Calculated properties

At the r²SCAN level, hexagonal CaCuSb [P-6m2] shows an interband contribution to ε2 at 0.5 eV of 0.81, an interband contribution to ε2 at 0.75 eV of 0.93, an interband contribution to ε2 at 1 eV of 0.05, an interband contribution to ε2 at 1.25 eV of 4.2, an interband contribution to ε2 at 1.5 eV of 2.6 and an interband contribution to ε2 at 2 eV of 17.
At the HSE06 + spin-orbit coupling level, holes in 1T-HfSe2 [P-3m1] shows a thermopower S with 1e+18 carriers/cm³ at 900 K of 461 uV/K, a thermopower S with 1e+19 carriers/cm³ at 900 K of 424 uV/K, a thermopower S with 1e+20 carriers/cm³ at 900 K of 237 uV/K and a thermopower S with 1e+21 carriers/cm³ at 900 K of 85 uV/K.
At the r²SCAN+rVV10 with HSE06 band edges level, the I4/mcm SrS2(001)/P4/nmm BiOCl(001) heterojunction shows a barrier height for holes going from SrS2 to BiOCl of 2.67 eV and a barrier height for electrons going from BiOCl to SrS2 of 1.68 eV.
At the r²SCAN+rVV10 shifted to the HSE06 gap level, tetragonal InKTe2 [I4/mcm] shows a long-wavelength index of refraction of 2.64, an optical permittivity ε_opt of 6.98, a real part of the complex refractive index at 589 nm of 2.99, a long-wavelength birefringence of 0.292, an optical anisotropy Δn (589 nm) of 0.373 and a threshold energy for direct absorption of 1 per micrometer of 2.51 eV.
At the GGA-PBEsol level, trigonal GaMg2Pd3 [P-3m1] shows an incompressibility of 125 GPa.
According to r²SCAN, CdZn5S5Se [P3m1] has a lowest ω_opt(Γ) (< 0 if imaginary) of 34.91 cm^-1.
According to r²SCAN, Sr2NiAgAs4 [Amm2] has an average Bader volume of Sr of 18.9 Å3, an average Bader volume of Ni of 14.3 Å3, an average Bader volume of Ag of 20.5 Å3 and an average Bader volume of As of 25.5 Å3.
At the PET-OMat-S (machine-learned potential) level, trigonal Al3As6GaIn2 [P3m1] shows an average lattice thermal conductivity at 300 K of 15.36 W/m·K, a κL (⊥ c, 300 K) of 18.79 W/m·K, a c-axis lattice thermal conductivity at 300 K of 8.499 W/m·K and a Tr(κL)/3 at 300 K with zero isotopic mass variance of 15.40 W/m·K.
At the r²SCAN level, rhombohedral CHf2Nb [R-3m] shows an incompressibility of 156 GPa.
At the r²SCAN+rVV10 with HSE06 band edges level, nitrogen at the tellurium position in tetragonal BaCaTe4 [P4/nbm] shows a (0/−1) CTL above the VBM of 0.03 eV and a (0/−1) CTL below the CBM of 0.82 eV.
According to r²SCAN, tetragonal Ge2Rh5Sc2Zn [P4/mbm] has a reflectance at a wavelength of 450 nm of 47 %, a reflectance at a wavelength of 550 nm of 54 %, a reflectance at a wavelength of 633 nm of 58 % and a reflectance at a wavelength of 650 nm of 59 %.
At the r²SCAN level, cubic AuH3Ti3 [Pm-3n] shows an EFG asymmetry parameter η at the H site of 0.00, a H quadrupolar coupling constant CQ (absolute value) of 0.023 MHz and a maximum hydrogen nuclear quadrupole resonance (NQR) frequency of 0.017 MHz.